Calculated properties

compound & symmetry & case & functional & remark & result \\
\hline
trigonal Se & P3121 & +1.5% uniaxial strain along [1-100] & rVV10 & doubtful: it relaxed to a cell whose proportions differ from the given one's by over 8% & minimum optical phonon frequency ω$_{min}$ at the Γ point (imaginary modes negative) 112.2 cm⁻¹ \\
W2RhCu & I4/mmm & - & GGA-PBEsol & - & minimum optical phonon frequency ω$_{min}$ at the Γ point (imaginary modes negative) 122.0 cm⁻¹; phonon resistivity ρ$_{ph}$ perpendicular to c at T = 300 K 41.21 uOhm cm; e-ph resistivity at 300 K (I ∥ c) 99.85 uOhm cm; EPC constant λ 1.609; electron mean free path at 300 K 2.040 nm \\
CdY$_{2}$Ag & P4/mmm, tetragonal & keeping the MgY$_{2}$Ag lattice & r²SCAN & - & minimum optical phonon frequency ω$_{min}$ at the Γ point (imaginary modes negative) 72.62 cm⁻¹ \\
HgAl2 & Fm-3m & on the lattice of AuAl2 & HSE12+SOC & - & minimum optical phonon frequency ω$_{min}$ at the Γ point (imaginary modes negative) 254.9 cm⁻¹ \\
Ga$_{2}$Al$_{2}$AsP$_{3}$ & P3m1, trigonal & - & GGA-PBEsol & - & minimum optical phonon frequency ω$_{min}$ at the Γ point (imaginary modes negative) 57.14 cm⁻¹ \\
Ca$_{2}$LaNbO$_{6}$ & C2/m, monoclinic & - & r²SCAN+D3(BJ)-ATM & - & minimum optical phonon frequency ω$_{min}$ at the Γ point (imaginary modes negative) -62.50 cm⁻¹; relative permittivity ε$_{r}$ (electronic contribution, averaged over directions) 4.329; direction-averaged n(0) 2.081 \\
BiScO3 & R3c & - & GGA-PBEsol & - & minimum optical phonon frequency ω$_{min}$ at the Γ point (imaginary modes negative) 78.26 cm⁻¹; isotropic average of the lattice thermal conductivity tensor at 300 K 3.727 W/m·K; lattice thermal conductivity perpendicular to the c axis at 300 K 3.689 W/m·K; lattice thermal conductivity (κ$_{xx}$ + κ$_{yy}$ + κ$_{zz}$)/3 at 300 K with one isotope per element 3.727 W/m·K \\
IrPtSn$_{4}$ & P4/mmm, tetragonal & (001) plane strained biaxially by +1.6%, remaining dimensions unchanged & GGA-PBEsol & - & minimum optical phonon frequency ω$_{min}$ at the Γ point (imaginary modes negative) 79.06 cm⁻¹ \\
LaMnFeSi$_{2}$ & I-4m2, tetragonal & - & GGA-PBEsol & - & minimum optical phonon frequency ω$_{min}$ at the Γ point (imaginary modes negative) 157.1 cm⁻¹ \\
InAl$_{2}$PSb$_{2}$ & P3m1, trigonal & - & PET-MAD-S 1.6 (machine-learned potential) & - & minimum optical phonon frequency ω$_{min}$ at the Γ point (imaginary modes negative) 39.42 cm⁻¹; isotropic average of the lattice thermal conductivity tensor at 300 K 13.29 W/m·K; lattice thermal conductivity perpendicular to the c axis at 300 K 15.29 W/m·K; c-axis phonon thermal conductivity κ$_{ph}$ at T = 300 K 9.297 W/m·K; lattice thermal conductivity (κ$_{xx}$ + κ$_{yy}$ + κ$_{zz}$)/3 at 300 K with one isotope per element 13.41 W/m·K \\
LaScRh & P4/nmm, tetragonal & - & PET-MAD-S 1.6 (machine-learned potential) & doubtful: it relaxed to a cell whose proportions differ from the given one's by over 8% & minimum optical phonon frequency ω$_{min}$ at the Γ point (imaginary modes negative) 37.82 cm⁻¹ \\
CsTiO$_{6}$I & P312, trigonal & biaxially strained by -2% in the (0001) plane & r²SCAN+D3(BJ) & - & minimum optical phonon frequency ω$_{min}$ at the Γ point (imaginary modes negative) 57.55 cm⁻¹; relative permittivity ε$_{r}$ (electronic contribution, averaged over directions) 3.308; direction-averaged n(0) 1.819; n$_{e}$ − n$_{o}$ -0.312 \\
Ti$_{4}$Fe & I4/m, tetragonal & at 6 GPa & HSE & - & minimum optical phonon frequency ω$_{min}$ at the Γ point (imaginary modes negative) 48.86 cm⁻¹ \\
InGa$_{3}$P$_{4}$ & R3m, rhombohedral & keeping the InGa$_{3}$As$_{4}$ lattice & r²SCAN & - & minimum optical phonon frequency ω$_{min}$ at the Γ point (imaginary modes negative) 57.28 cm⁻¹ \\
Y$_{4}$Au$_{3}$Li & P4/mmm, tetragonal & biaxially strained by -1.2% in the (001) plane & r²SCAN & - & minimum optical phonon frequency ω$_{min}$ at the Γ point (imaginary modes negative) 38.56 cm⁻¹ \\
HfZrMo$_{2}$Si$_{2}$ & Cm, monoclinic & - & GGA-PBEsol & - & minimum optical phonon frequency ω$_{min}$ at the Γ point (imaginary modes negative) 126.6 cm⁻¹; EPC constant λ 0.233; electron mean free path at 300 K 6.003 nm \\
ZnIn$_{2}$SnN$_{4}$ & I-4, tetragonal & [100], [001] shear strain component = +6.75% & PET-OMat-S+D3(BJ) (machine-learned potential) & - & minimum optical phonon frequency ω$_{min}$ at the Γ point (imaginary modes negative) 120.7 cm⁻¹ \\
CsZn4BiAs2 & P4/mmm & -1% uniaxial strain along [001] & GGA-PBEsol & - & minimum optical phonon frequency ω$_{min}$ at the Γ point (imaginary modes negative) -42.64 cm⁻¹ \\
In$_{3}$Al$_{2}$AsSb$_{4}$ & R3m, rhombohedral & at 2 GPa & GGA-PBEsol & - & minimum optical phonon frequency ω$_{min}$ at the Γ point (imaginary modes negative) 24.72 cm⁻¹ \\
antiperovskite Mn$_{4}$N & - & at 12 GPa & MACE-MPA-0 (machine-learned potential) & - & minimum optical phonon frequency ω$_{min}$ at the Γ point (imaginary modes negative) 141.8 cm⁻¹ \\
ZrIr$_{2}$Zn & P4/mmm, tetragonal & - & MACE-MPA-0 (machine-learned potential) & - & minimum optical phonon frequency ω$_{min}$ at the Γ point (imaginary modes negative) 111.8 cm⁻¹ \\
CuIn$_{2}$AsSe$_{2}$ & I-4m2, tetragonal & biaxially strained by +3% in the (001) plane & MACE-MPA-0 (machine-learned potential) & - & minimum optical phonon frequency ω$_{min}$ at the Γ point (imaginary modes negative) 49.72 cm⁻¹ \\
SiO$_{2}$ & Pna2$_{1}$, orthorhombic & - & PET-MAD-S 1.6 (machine-learned potential) & - & minimum optical phonon frequency ω$_{min}$ at the Γ point (imaginary modes negative) 99.33 cm⁻¹ \\
AlB2 & P6/mmm & +2.4% uniaxial strain along [11-20] & HSE & - & minimum optical phonon frequency ω$_{min}$ at the Γ point (imaginary modes negative) 269.5 cm⁻¹ \\